First-principles data

According to DFT-r2SCAN, hexagonal TaNi₆Zn (space group No. 187) has a computed electronic band gap of 0.00 eV.

According to r2SCAN+rVV10, monoclinic AgSnGeTe₃ (space group No. 11) has an Ag 4d electron count per atom (filled states) of 9.9, a DOS-weighted average of E − EF over occupied Ag 4d states of -4.35 eV, a Sn 5s electron count per atom (filled states) of 1.8, a DOS-weighted average of E − EF over occupied Sn 5s states of -6.26 eV, a Sn 5p electron count per atom (filled states) of 2.0 and a Ge 4s electron count per atom (filled states) of 1.7.

At the r2SCAN+rVV10 shifted to the HSE06 gap level, LiMnPaSe4 (space group Imma) shows a RI at 589 nm (along a) of 3.10, a refractive index along the b axis at 589 nm of 3.42 and an index of refraction along c at a wavelength of 589 nm of 3.34.

According to r2SCAN+rVV10, monolayer MoS2 on NbS2 has an unrelaxed work of adhesion of 0.309 J m⁻², an interface distance d of 3.27 Å, a work function Φ of the contact of 6.30 eV and a vacuum level shift on adding the 2D layer of -0.347 eV.

At the r2SCAN+U level, monoclinic Mg₅FeO₆ (space group No. 12) shows an antiferromagnetic ordering temperature of 3.7 K, a mean-field estimate of the ordering temperature of 5.4 K, a paramagnetic Curie–Weiss temperature of -2.3 K, a spin wave (SW) bandwidth WSW of 0.96 meV, a maximum spin wave speed c_max of 0.42 km s⁻¹ and a minimum spin-wave velocity of 0.12 km s⁻¹.

At the DFT-r2SCAN level, V6CrSn (space group Pm-3) shows a Curie temperature of 557 K, a mean-field estimate of the ordering temperature of 737 K and a spin wave (SW) bandwidth WSW of 446 meV.

At the r2SCAN+U level, calcite-type VBO3 (space group R-3c) shows an axial strain εa (%) at a volume strain of 1% of 0.23 and a percent change in lattice parameter c per 1% change in volume of 0.54.

According to r2SCAN+rVV10 with HSE06 band edges, a ZrSeS/PdSe₂ heterobilayer (remark: this method failed a lab check: barrier for holes) has a valence band step from the top layer to the bottom layer of 0.204 eV.

According to r2SCAN+rVV10, the Cu(001)/Ti₂N(111) (anti-rutile type) interface has a work of interfacial separation per unit area of 2.69 J m⁻², a work of adhesion (lesser of the work of separation and twice the metal surface energy) of 2.69 J m⁻², a Young's contact angle of 71 deg and an interface spacing of 2.12 Å.

At the DFT-r2SCAN level, W3Mo3Al2 (space group R32) shows a tungsten 5d density of states at the Fermi energy per eV per tungsten atom of 0.43, a molybdenum 4d density of states at the Fermi energy per eV per molybdenum atom of 0.56 and an aluminum 3p density of states at the Fermi energy per eV per aluminum atom of 0.18.

According to PET-OMat-S (machine-learned potential), Pt2NiAl4 (space group R-3m) has a G_Hill of 68.18 GPa, an E_VRH of 177.1 GPa, a second-order elastic constant C11 of 252.3 GPa, a second-order elastic constant C12 of 107.5 GPa, a second-order elastic constant C13 of 87.78 GPa and a second-order elastic constant C33 of 249.0 GPa.

According to DFT-r2SCAN, hexagonal NiPd₃ (space group No. 194) has a density of states at the Fermi level of 0.83 per eV per atom.

According to DFT-r2SCAN, orthorhombic YAuOSe (space group No. 67) has an E_hull of 59 meV atom⁻¹, an atomisation energy per atom of 5.34 eV per atom, a density of 8.41 g/cm3 and a heat of formation with spin-orbit effects included of -2.105 eV per atom.

According to PET-MAD-S 1.6 (machine-learned potential), FrBiBr6 (space group R-3) has a B0 of 16 GPa.

According to r2SCAN+rVV10, Ba4Sb2F (space group I4/mmm) has a real permittivity ε′ at 633 nm of 11 and an imaginary part of the dielectric function at 633 nm of 2.4.

According to DFT-r2SCAN, tetragonal La₂TaVO₈ (space group No. 119) has an average κL at 300 K of 5.407 W/m-K, a 300 K lattice thermal conductivity (LTC) transverse to the c axis of 4.940 W/m-K, a c-axis component of the lattice thermal conductivity tensor at 300 K of 6.342 W/m-K and an average lattice thermal conductivity of the isotopically pure crystal at 300 K of 5.410 W/m-K.

At the r2SCAN+rVV10 level, tetragonal V₃B₂(100) deposited on trigonal Te(101̄0) shows a minimum atom–atom distance between film and substrate of 2.21 Å and an interfacial dipole of -0.884 eV.

At the DFT-HSE06 level, the nitrogen–carbon complex (N_{Si}–Cᵢ) in Si-I (remark: shallow levels aren't counted) shows a highest charge state in which the defect is stable of 1 e and a min. stable charge state of -1 e.

According to DFT-r2SCAN, DyNiSb (space group F-43m) has a Sb 5p electron count per atom (filled states) of 3.7 and a normalized first moment of the occupied Sb 5p projected density of states about the VBM of -3.24 eV.

At the r2SCAN+rVV10 level, orthorhombic CsCdPuTe₃ (space group No. 63) shows an E_hull of 0.0 meV atom⁻¹, an atomisation energy per atom of 3.41 eV per atom, a density of 6.37 g/cm3 and a heat of formation with spin-orbit effects included of -1.167 eV per atom.

At the r2SCAN+rVV10 level, orthorhombic BaGeSe₃ (space group No. 64) shows an average phonon frequency of the Ba atoms of 69 cm^-1, an average phonon frequency of the Ge atoms of 201 cm^-1 and an average phonon frequency of the Se atoms of 129 cm^-1.

At the r2SCAN+U level, monoclinic LaCo₃O₆ (space group No. 12) shows a per-axis rms displacement of La atoms from equilibrium at 298 K of 0.076 Å, a per-axis rms displacement of Co atoms from equilibrium at 298 K of 0.054 Å and a per-axis rms displacement of O atoms from equilibrium at 298 K of 0.067 Å.

According to r2SCAN with HSE06 band edges, a vacancy on the oxygen sublattice (v_{O}) in orthorhombic InVO₄ (Wyck. 8f, x/a = 0, y/b = 0.25, z/c = 0.05) has a N_unpaired (q = +2) of 0.00, a N_unpaired (q = +1) of 1, a N_unpaired (q = 0) of 0.00 and a N_unpaired (q = -1) of 1.

According to r2SCAN+rVV10 shifted to the HSE06 gap, orthorhombic CsPbPSe₄ (space group No. 62) has a RI at 589 nm (along a) of 2.62, a refractive index along the b axis at 589 nm of 2.73 and an index of refraction along c at a wavelength of 589 nm of 2.80.